Simulation summary

At the r²SCAN+rVV10 level, AuAsSe (Pca21) (calculated at 300 K) shows an upper cut-off frequency enclosing 50% of the integrated spectral thermal conductivity κ(ω) for 100 nm grains of 47 cm⁻¹ and an upper cut-off frequency enclosing 90% of the integrated spectral thermal conductivity κ(ω) for 100 nm grains of 90 cm⁻¹.

According to r²SCAN+rVV10, kesterite SnZnCuAgSe4 (calculated at 300 K) has an upper cut-off frequency enclosing 50% of the integrated spectral thermal conductivity κ(ω) for 100 nm grains of 33 cm⁻¹ and an upper cut-off frequency enclosing 90% of the integrated spectral thermal conductivity κ(ω) for 100 nm grains of 89 cm⁻¹.

At the r²SCAN+U level, CoBa2F6 (Cmce) (calculated at 300 K) shows an upper cut-off frequency enclosing 50% of the integrated spectral thermal conductivity κ(ω) for 100 nm grains of 52 cm⁻¹ and an upper cut-off frequency enclosing 90% of the integrated spectral thermal conductivity κ(ω) for 100 nm grains of 131 cm⁻¹.

According to r²SCAN, Al12CaSi4O27 (P-3) (calculated at 300 K) has an upper cut-off frequency enclosing 50% of the integrated spectral thermal conductivity κ(ω) for 100 nm grains of 153 cm⁻¹ and an upper cut-off frequency enclosing 90% of the integrated spectral thermal conductivity κ(ω) for 100 nm grains of 374 cm⁻¹.

At the r²SCAN+U level, Mn2ZnO6 (P-31m) (calculated at 300 K) shows an upper cut-off frequency enclosing 50% of the integrated spectral thermal conductivity κ(ω) for 100 nm grains of 104 cm⁻¹ and an upper cut-off frequency enclosing 90% of the integrated spectral thermal conductivity κ(ω) for 100 nm grains of 305 cm⁻¹.

At the r²SCAN level, BaAu2O4 (I41/a) (at 600 K) shows an upper cut-off frequency enclosing 50% of the integrated spectral thermal conductivity κ(ω) for 100 nm grains of 56 cm⁻¹ and an upper cut-off frequency enclosing 90% of the integrated spectral thermal conductivity κ(ω) for 100 nm grains of 139 cm⁻¹.

According to r²SCAN+rVV10, CdGdCsTe3 (Cmcm) (calculated at 300 K) has an upper cut-off frequency enclosing 50% of the integrated spectral thermal conductivity κ(ω) for 100 nm grains of 33 cm⁻¹ and an upper cut-off frequency enclosing 90% of the integrated spectral thermal conductivity κ(ω) for 100 nm grains of 80 cm⁻¹.

At the r²SCAN+U level, CrCoCuO4 (P4122) (calculated at 300 K) shows an upper cut-off frequency enclosing 50% of the integrated spectral thermal conductivity κ(ω) for 100 nm grains of 131 cm⁻¹ and an upper cut-off frequency enclosing 90% of the integrated spectral thermal conductivity κ(ω) for 100 nm grains of 318 cm⁻¹.

At the r²SCAN level, ScTe (P63/mmc) (calculated at 300 K) shows an upper cut-off frequency enclosing 50% of the integrated spectral thermal conductivity κ(ω) for 100 nm grains of 67 cm⁻¹ and an upper cut-off frequency enclosing 90% of the integrated spectral thermal conductivity κ(ω) for 100 nm grains of 110 cm⁻¹.

According to r²SCAN, dolomite-type BaTiB2O6 (calculated at 300 K) has an upper cut-off frequency enclosing 50% of the integrated spectral thermal conductivity κ(ω) for 100 nm grains of 162 cm⁻¹ and an upper cut-off frequency enclosing 90% of the integrated spectral thermal conductivity κ(ω) for 100 nm grains of 378 cm⁻¹.

According to r²SCAN, Lu3Gd5O12 (I212121) (calculated at 600 K) has an upper cut-off frequency enclosing 50% of the integrated spectral thermal conductivity κ(ω) for 100 nm grains of 57 cm⁻¹ and an upper cut-off frequency enclosing 90% of the integrated spectral thermal conductivity κ(ω) for 100 nm grains of 133 cm⁻¹.

According to r²SCAN, Sr7Os4O19 (C2/m) (at 300 K) has an upper cut-off frequency enclosing 50% of the integrated spectral thermal conductivity κ(ω) for 100 nm grains of 57 cm⁻¹ and an upper cut-off frequency enclosing 90% of the integrated spectral thermal conductivity κ(ω) for 100 nm grains of 214 cm⁻¹.

According to r²SCAN+U, Cr2PtO6 (Pnnm) (calculated at 600 K) has an upper cut-off frequency enclosing 50% of the integrated spectral thermal conductivity κ(ω) for 100 nm grains of 100 cm⁻¹ and an upper cut-off frequency enclosing 90% of the integrated spectral thermal conductivity κ(ω) for 100 nm grains of 252 cm⁻¹.

According to r²SCAN, CaBiRuO6 (P-31c) (at 300 K) has an upper cut-off frequency enclosing 50% of the integrated spectral thermal conductivity κ(ω) for 100 nm grains of 69 cm⁻¹ and an upper cut-off frequency enclosing 90% of the integrated spectral thermal conductivity κ(ω) for 100 nm grains of 193 cm⁻¹.

At the r²SCAN level, KSrVO4 (P212121) (at 600 K) shows an upper cut-off frequency enclosing 50% of the integrated spectral thermal conductivity κ(ω) for 100 nm grains of 59 cm⁻¹.

At the r²SCAN+rVV10 level, ordered SrSe0.75S0.25 (R-3m) (calculated at 600 K) shows an upper cut-off frequency enclosing 50% of the integrated spectral thermal conductivity κ(ω) for 100 nm grains of 74 cm⁻¹ and an upper cut-off frequency enclosing 90% of the integrated spectral thermal conductivity κ(ω) for 100 nm grains of 120 cm⁻¹.

According to r²SCAN+U, tavorite-type LiFeSO4F (calculated at 300 K) has an upper cut-off frequency enclosing 50% of the integrated spectral thermal conductivity κ(ω) for 100 nm grains of 67 cm⁻¹.

At the r²SCAN level, monoclinic Ga2S3 (Cc) (calculated at 300 K) shows an upper cut-off frequency enclosing 50% of the integrated spectral thermal conductivity κ(ω) for 100 nm grains of 60 cm⁻¹ and an upper cut-off frequency enclosing 90% of the integrated spectral thermal conductivity κ(ω) for 100 nm grains of 120 cm⁻¹.

According to r²SCAN, ZnSr2S3 (Pnma) (calculated at 600 K) has an upper cut-off frequency enclosing 50% of the integrated spectral thermal conductivity κ(ω) for 100 nm grains of 53 cm⁻¹ and an upper cut-off frequency enclosing 90% of the integrated spectral thermal conductivity κ(ω) for 100 nm grains of 135 cm⁻¹.